formula, symmetry, functional, coefficient of direct absorption for 589 nm light [per μm], limiting efficiency of a 0.5-micrometre-thick solar cell based on the direct absorption spectrum [%]
Cs2PCl7, Fm-3m, r2SCAN+rVV10 shifted to the HSE06 gap, 0.00, 11.6